Calculated properties

YNi3ZnAl (space group P2/m) | DFT-r2SCAN | interband imaginary permittivity ε″ at 3 eV: 8.2 | interband imaginary permittivity ε″ at 5 eV: 5.4